orthorhombic Sr₂Bi₂O₇ (space group Imma, No. 74), Sr antisite on the Bi site (Sr(Bi)), 4d position, fractional coordinates 0.25, 0.25, 0.75
functional: r²SCAN with HSE06 band edges
remark: further charges may be stable
unpaired electrons (charge 0): 1
unpaired electrons (charge -1): 0.00
unpaired electrons (charge -3): 0.00

cubic ordered InAs₀.₂₅P₀.₇₅ (space group P-43m, No. 215), Ge replacing P (Ge(P))
functional: r²SCAN+rVV10 with HSE06 band edges
unpaired electrons (charge 0): 1
unpaired electrons (charge -1): 0.00

orthorhombic ordered Ga₀.₂Al₀.₈P (space group Imm2, No. 44), Al self-interstitial (Alᵢ)
functional: r²SCAN with HSE06 band edges
remark: further charges may be stable
unpaired electrons (charge +3): 0.00
unpaired electrons (charge +2): 1
unpaired electrons (charge +1): 0.00

aluminum nitride, Fe interstitial defect (Feᵢ)
functional: r²SCAN with HSE06 band edges
unpaired electrons (charge +3): 1
unpaired electrons (charge +2): 0.00
unpaired electrons (charge +1): 3
unpaired electrons (charge 0): 2
unpaired electrons (charge -1): 1

Ruddlesden–Popper Ba₃Sn₂O₇, Ba antisite on the Sn site (Ba(Sn))
functional: r²SCAN with HSE06 band edges
remark: further charges may be stable
unpaired electrons (charge +2): 0.00
unpaired electrons (charge +1): 1
unpaired electrons (charge -1): 1
unpaired electrons (charge -2): 0.00

scheelite lanthanum niobate, vacant La site (Va(La))
functional: r²SCAN with HSE06 band edges
remark: further charges may be stable
unpaired electrons (charge +2): 1
unpaired electrons (charge +1): 2
unpaired electrons (charge -2): 1
unpaired electrons (charge -3): 0.00

tetragonal ordered CuIn₀.₅Al₀.₅Se₂ (space group I-42m, No. 121), In antisite on the Cu site (In(Cu))
functional: r²SCAN with HSE06 band edges
remark: further charges may be stable
unpaired electrons (charge +2): 0.00
unpaired electrons (charge +1): 1

MgZn4S5 (space group P3m1), Li on Mg's site, site 1a at 0 0 0
functional: r²SCAN with HSE06 band edges
remark: further charges may be stable
unpaired electrons (charge 0): 1
unpaired electrons (charge -1): 0.00

cotunnite hafnium oxide, Ta replacing Hf (Ta(Hf))
functional: r²SCAN with HSE06 band edges
remark: further charges may be stable
unpaired electrons (charge +1): 0.00
unpaired electrons (charge 0): 1

BaTiO3 (space group Amm2), Ti vacancy
functional: r²SCAN with HSE06 band edges
remark: By its imaginary polar vibration the perfect crystal would distort at 0 K, and these numbers are for the undistorted form
unpaired electrons (charge +2): 0.00
unpaired electrons (charge +1): 1
unpaired electrons (charge 0): 0.00
unpaired electrons (charge -4): 0.00

SrHfO3 (space group Pnma), Hf vacancy
functional: r²SCAN with HSE06 band edges
remark: further charges may be stable
unpaired electrons (charge +3): 1
unpaired electrons (charge 0): 0.00
unpaired electrons (charge -3): 1
unpaired electrons (charge -4): 0.00

hexagonal BaSnSi₃O₉ (space group P-6c2, No. 188), Si antisite on the Sn site (Si(Sn))
functional: r²SCAN with HSE06 band edges
unpaired electrons (charge +1): 1
unpaired electrons (charge 0): 0.00

BaAl4O7 (space group Pmn21), Al vacancy, site 4b at 0.25 0.18 0.47
functional: r²SCAN with HSE06 band edges
remark: further charges may be stable
unpaired electrons (charge +2): 1
unpaired electrons (charge +1): 2
unpaired electrons (charge 0): 1
unpaired electrons (charge -1): 0.00
unpaired electrons (charge -3): 0.00

RbNa2TmF6 (space group R3), O on F's site, site 9b at 0.01 0.34 0.13
functional: r²SCAN with HSE06 band edges
unpaired electrons (charge +2): 1
unpaired electrons (charge +1): 0.00
unpaired electrons (charge 0): 1
unpaired electrons (charge -1): 0.00

hexagonal CaAs (space group P-62m, No. 189), C replacing As (C(As)), site multiplicity 2, Wyckoff letter e, coordinates 0 0 0.29
functional: r²SCAN+rVV10 with HSE06 band edges
remark: further charges may be stable
unpaired electrons (charge +1): 2
unpaired electrons (charge 0): 1

Ca2Sb2S5 (space group P21/c), Sb vacancy, site 4e at 0.12 0.74 0.57
functional: r²SCAN+rVV10 with HSE06 band edges
unpaired electrons (charge +1): 0.00
unpaired electrons (charge -1): 0.00
unpaired electrons (charge -2): 1
unpaired electrons (charge -3): 0.00

monoclinic hafnium molybdate (space group C2/c, No. 15), Nb replacing Mo (Nb(Mo))
functional: r²SCAN with HSE06 band edges
remark: further charges may be stable
unpaired electrons (charge +2): 1
unpaired electrons (charge +1): 0.00
unpaired electrons (charge -1): 0.00

trigonal CaZn₂Sb₂ (space group P-3m1, No. 164), vacant Sb site (Va(Sb))
functional: r²SCAN+rVV10 with HSE06 band edges
remark: further charges may be stable
unpaired electrons (charge +1): 0.00
unpaired electrons (charge -1): 0.00
unpaired electrons (charge -2): 1
unpaired electrons (charge -3): 0.00

triclinic Ba₃(VO)₂(PO₄)₄ (space group P-1, No. 2), Mn replacing vanadium (Mn(V))
functional: r²SCAN with HSE06 band edges
remark: further charges may be stable
unpaired electrons (charge 0): 2
unpaired electrons (charge -1): 3

triclinic Cu₂WO₄ (space group P-1, No. 2), Zn replacing Cu (Zn(Cu)), Wyckoff site 2i, x = 0.22, y = 0.7, z = 0.4
functional: r²SCAN with HSE06 band edges
unpaired electrons (charge +1): 0.00
unpaired electrons (charge 0): 1
unpaired electrons (charge -1): 0.00

triclinic Cs₃LiTi₇O₁₆ (space group P1, No. 1), Nb replacing Ti (Nb(Ti)), on the 1a site, fractional coordinates 0.28, 0.4, 0.37
functional: r²SCAN with HSE06 band edges
unpaired electrons (charge +1): 0.00
unpaired electrons (charge 0): 1
unpaired electrons (charge -1): 0.00

triclinic ZnIn₂Te₃Se (space group P1, No. 1), N replacing Te (N(Te)), on the 1a site, fractional coordinates 0.39, 0.36, 0.73
functional: r²SCAN+rVV10 with HSE06 band edges
remark: further charges may be stable
unpaired electrons (charge 0): 1
unpaired electrons (charge -1): 0.00

tetragonal ordered Mg₀.₄Cd₀.₆Te₀.₂S₀.₈ (space group I-4m2, No. 119), vacant Te site (Va(Te))
functional: r²SCAN+rVV10 with HSE06 band edges
unpaired electrons (charge +2): 0.00
unpaired electrons (charge 0): 0.00
unpaired electrons (charge -1): 1
unpaired electrons (charge -2): 0.00

BaSO4 (space group Pnma), interstitial O
functional: r²SCAN with HSE06 band edges
unpaired electrons (charge +2): 0.00
unpaired electrons (charge +1): 1
unpaired electrons (charge 0): 0.00
unpaired electrons (charge -1): 1
unpaired electrons (charge -2): 0.00